First-principles data

Compound & Space group & Functional & Result \\
\hline
hexagonal Sc$_{5}$Pt$_{9}$Ge$_{7}$ & P-6, No. 174 & DFT (r2SCAN) & electrons per atom (filled shells, Sc 3d) 1.8; band centre from the Fermi level (filled shells, Sc 3d) -2.42 eV; electrons per atom (filled shells, Pt 5d) 9.0; band centre from the Fermi level (filled shells, Pt 5d) -4.05 eV; electrons per atom (filled shells, Ge 4s) 1.4; band centre from the Fermi level (filled shells, Ge 4s) -9.77 eV \\
tetragonal Ba$_{2}$MgAu$_{4}$Al$_{3}$ & P-4m2, No. 115 & DFT (r2SCAN) & electrons per atom (filled shells, Ba 5p) 6.0; band centre from the Fermi level (filled shells, Ba 5p) -13.55 eV; electrons per atom (filled shells, Au 5d) 9.7; band centre from the Fermi level (filled shells, Au 5d) -5.05 eV; electrons per atom (filled shells, Al 3p) 2.6; band centre from the Fermi level (filled shells, Al 3p) -2.70 eV \\
Sc2Co3Ru & R-3m & DFT (r2SCAN) & electrons per atom (filled shells, Sc 3d) 1.9; band centre from the Fermi level (filled shells, Sc 3d) -2.13 eV; electrons per atom (filled shells, Co 3d) 7.8; band centre from the Fermi level (filled shells, Co 3d) -2.52 eV; electrons per atom (filled shells, Ru 4d) 7.5; band centre from the Fermi level (filled shells, Ru 4d) -2.78 eV \\
tetragonal Sc$_{2}$Ni$_{3}$IrSi$_{4}$ & P-4m2, No. 115 & DFT (r2SCAN) & electrons per atom (filled shells, Sc 3d) 1.9; band centre from the Fermi level (filled shells, Sc 3d) -2.41 eV; electrons per atom (filled shells, Ni 3d) 8.9; band centre from the Fermi level (filled shells, Ni 3d) -2.78 eV; electrons per atom (filled shells, Ir 5d) 8.1; band centre from the Fermi level (filled shells, Ir 5d) -3.90 eV \\
NiIrP & F-43m & DFT (r2SCAN) & electrons per atom (filled shells, Ni 3d) 8.9; band centre from the Fermi level (filled shells, Ni 3d) -2.68 eV; electrons per atom (filled shells, Ir 5d) 7.9; band centre from the Fermi level (filled shells, Ir 5d) -4.14 eV; electrons per atom (filled shells, P 3p) 3.6; band centre from the Fermi level (filled shells, P 3p) -6.80 eV \\
rhombohedral Fe$_{2}$Cr(PO$_{4}$)$_{3}$ & R-3c, No. 167 & r²SCAN+U & electrons per atom (filled shells, O 2p) 5.1; band centre from the valence band top (filled shells, O 2p) -2.98 eV \\
orthorhombic Mg$_{6}$Rh$_{5}$ & Immm, No. 71 & DFT (r2SCAN) & electrons per atom (filled shells, Rh 4d) 8.9; band centre from the Fermi level (filled shells, Rh 4d) -1.75 eV \\
tetragonal MgZr$_{3}$Tc$_{2}$ & P4/mmm, No. 123 & DFT (r2SCAN) & electrons per atom (filled shells, Zr 4d) 3.1; band centre from the Fermi level (filled shells, Zr 4d) -1.93 eV; electrons per atom (filled shells, Tc 4d) 6.3; band centre from the Fermi level (filled shells, Tc 4d) -1.88 eV \\
monoclinic PbCo$_{2}$(HPO$_{4}$)(PO$_{4}$)(OH)·H$_{2}$O & P2$_{1}$/m, No. 11 & r²SCAN+U & electrons per atom (filled shells, H 1s) 0.3; band centre from the valence band top (filled shells, H 1s) -7.91 eV; electrons per atom (filled shells, P 3p) 1.1; band centre from the valence band top (filled shells, P 3p) -5.85 eV; electrons per atom (filled shells, O 2p) 5.1; band centre from the valence band top (filled shells, O 2p) -3.88 eV \\
hexagonal Rb$_{3}$Fe$_{2}$H$_{9}$ & P6$_{3}$/mmc, No. 194 & DFT (r2SCAN) & electrons per atom (filled shells, Rb 4p) 6.0; band centre from the valence band top (filled shells, Rb 4p) -11.38 eV; electrons per atom (filled shells, Fe 3d) 6.8; band centre from the valence band top (filled shells, Fe 3d) -1.99 eV; electrons per atom (filled shells, H 1s) 1.3; band centre from the valence band top (filled shells, H 1s) -3.52 eV \\
orthorhombic LaCuSn$_{2}$ & Cmcm, No. 63 & DFT (r2SCAN) & electrons per atom (filled shells, La 5d) 2.2; band centre from the Fermi level (filled shells, La 5d) -2.41 eV; electrons per atom (filled shells, La 4f) 0.2; band centre from the Fermi level (filled shells, La 4f) -1.64 eV; electrons per atom (filled shells, Cu 3d) 9.7; band centre from the Fermi level (filled shells, Cu 3d) -3.69 eV \\
hexagonal Ca$_{2}$La$_{3}$Sb$_{3}$ & P6$_{3}$/mcm, No. 193 & r²SCAN+rVV10 & electrons per atom (filled shells, La 5d) 2.3; band centre from the Fermi level (filled shells, La 5d) -1.89 eV; electrons per atom (filled shells, La 4f) 0.1; band centre from the Fermi level (filled shells, La 4f) -1.87 eV; electrons per atom (filled shells, Sb 5s) 1.6; band centre from the Fermi level (filled shells, Sb 5s) -9.56 eV \\
monoclinic PtIn$_{5}$ & P2$_{1}$/m, No. 11 & DFT (r2SCAN) & electrons per atom (filled shells, Pt 5d) 9.0; band centre from the Fermi level (filled shells, Pt 5d) -3.61 eV; electrons per atom (filled shells, In 5s) 1.2; band centre from the Fermi level (filled shells, In 5s) -5.26 eV; electrons per atom (filled shells, In 5p) 1.9; band centre from the Fermi level (filled shells, In 5p) -3.65 eV \\
monoclinic C$_{12}$H$_{12}$Br$_{2}$CdN$_{2}$ & C2/c, No. 15 & r²SCAN+rVV10 & electrons per atom (filled shells, C 2p) 2.8; band centre from the valence band top (filled shells, C 2p) -4.71 eV; electrons per atom (filled shells, Br 4p) 5.7; band centre from the valence band top (filled shells, Br 4p) -0.81 eV \\
tetragonal WMnRh$_{2}$ & P4/mmm, No. 123 & DFT (r2SCAN) & electrons per atom (filled shells, W 5d) 4.8; band centre from the Fermi level (filled shells, W 5d) -3.26 eV; electrons per atom (filled shells, Mn 3d) 5.6; band centre from the Fermi level (filled shells, Mn 3d) -2.67 eV; electrons per atom (filled shells, Rh 4d) 8.3; band centre from the Fermi level (filled shells, Rh 4d) -3.20 eV \\
Cs2Rb2Sb2O5 & Cm & r²SCAN+rVV10 & electrons per atom (filled shells, Sb 5p) 1.8; band centre from the valence band top (filled shells, Sb 5p) -2.83 eV; electrons per atom (filled shells, O 2p) 5.1; band centre from the valence band top (filled shells, O 2p) -1.83 eV \\
AgMo6S8 & R-3 & DFT (r2SCAN) & electrons per atom (filled shells, Ag 4d) 9.8; band centre from the Fermi level (filled shells, Ag 4d) -3.75 eV; electrons per atom (filled shells, Mo 4d) 5.2; band centre from the Fermi level (filled shells, Mo 4d) -2.83 eV; electrons per atom (filled shells, S 3p) 4.4; band centre from the Fermi level (filled shells, S 3p) -4.01 eV \\
Ag3(PF6)Br2 & C2/m & DFT (r2SCAN) & electrons per atom (filled shells, F 2p) 5.6; band centre from the valence band top (filled shells, F 2p) -5.34 eV \\
tetragonal Fe$_{3}$Rh$_{4}$Sn & P4/mmm, No. 123 & DFT (r2SCAN) & electrons per atom (filled shells, Sn 5p) 2.9; band centre from the Fermi level (filled shells, Sn 5p) -4.50 eV \\
C5H4AgN5O4 & P21/c & r²SCAN+rVV10 & electrons per atom (filled shells, Ag 4d) 9.8; band centre from the valence band top (filled shells, Ag 4d) -1.93 eV; electrons per atom (filled shells, C 2p) 2.3; band centre from the valence band top (filled shells, C 2p) -6.29 eV; electrons per atom (filled shells, O 2p) 4.5; band centre from the valence band top (filled shells, O 2p) -4.40 eV \\
BaPdTe & P63/mmc & r²SCAN+rVV10 & electrons per atom (filled shells, Ba 5p) 6.0; band centre from the valence band top (filled shells, Ba 5p) -14.23 eV; electrons per atom (filled shells, Pd 4d) 9.6; band centre from the valence band top (filled shells, Pd 4d) -2.92 eV; electrons per atom (filled shells, Te 5s) 1.8; band centre from the valence band top (filled shells, Te 5s) -12.07 eV \\
rhombohedral NaInBr$_{3}$ & R3, No. 146 & r²SCAN+rVV10 & electrons per atom (filled shells, In 5s) 1.4; band centre from the valence band top (filled shells, In 5s) -3.50 eV; electrons per atom (filled shells, In 5p) 1.2; electrons per atom (filled shells, Br 4p) 5.5; band centre from the valence band top (filled shells, Br 4p) -2.38 eV \\
orthorhombic Cs$_{3}$Sr$_{2}$Br$_{4}$Cl$_{3}$ & Imm2, No. 44 & r²SCAN+rVV10 & electrons per atom (filled shells, Cs 5p) 6.0; band centre from the valence band top (filled shells, Cs 5p) -6.49 eV; electrons per atom (filled shells, Br 4p) 5.8; band centre from the valence band top (filled shells, Br 4p) -0.65 eV; electrons per atom (filled shells, Cl 3p) 5.8; band centre from the valence band top (filled shells, Cl 3p) -1.31 eV \\
orthorhombic MnPd$_{3}$Zn$_{2}$ & Cmmm, No. 65 & DFT (r2SCAN) & electrons per atom (filled shells, Mn 3d) 5.4; band centre from the Fermi level (filled shells, Mn 3d) -3.55 eV; electrons per atom (filled shells, Pd 4d) 9.5; band centre from the Fermi level (filled shells, Pd 4d) -3.47 eV; electrons per atom (filled shells, Zn 3d) 10; band centre from the Fermi level (filled shells, Zn 3d) -7.55 eV \\